First-principles data

GdHBr in R3m, rhombohedral; r²SCAN+rVV10; density 6.58 g/cm³; energy above competing phases 261 meV/atom; cohesive energy 3.86 eV/atom